* InNi2La2 (P4/mbm): GGA-PBEsol unit cell volume 215.8 Å³, number of formula units Z 2